1. As3 Ga5 In1 P3 in P3m1, no. 156, constrained to the InGa5P3Sb3 lattice: MACE-MPA-0 (machine-learned potential) lowest optical phonon frequency at Γ (imaginary shown as negative) 34.98 cm⁻¹
2. Al1 In3 Sb4 in P-43m, no. 215, H_{i} center: r2SCAN+rVV10 with HSE06 band edges ε(−1/+1) − Ev 0.41 eV, Ec − ε(−1/+1) 0.43 eV
3. Ce1 Hf3 O8 in P-1, no. 2, Ce_{Hf} center, 2i site at (0.22, 0.71, 0.48): r2SCAN with HSE06 band edges (remark: further charges may be stable) ZPL position for electron capture by a center of charge +3 3.26 eV, lattice relaxation energy for electron capture by the +3 charge state 0.77 eV, mean energy of the phonons coupled to electron capture by a center of charge +3 60 meV, lower bound on the Huang–Rhys factor S for electron capture in charge state +3 12.8, classical electron capture barrier for charge state +3 2.00 eV, emission peak energy for radiative electron capture in charge state +3 2.49 eV
4. Fe2 Ga3 Mn4 in P-3m1, no. 164: r2SCAN meta-GGA largest local moment 3.48 μB, Js 1.80 T, unsigned degree of spin polarisation at EF 35 %, min(E_non-FM) − EFM 20 meV per magnetic atom
5. Ag1 Cd1 Cu1 Se4 Si1 in I-4, no. 82, Mg_{Cu} center: r2SCAN with HSE06 band edges ε(0/+1) − Ev 1.36 eV, Ec − ε(0/+1) 0.01 eV
6. Hg3 S4 Zn1 in P-43m, no. 215: r2SCAN+rVV10 (remark: without LO-TO splitting) maximum zone-center phonon frequency (no LO-TO splitting) 300 cm⁻¹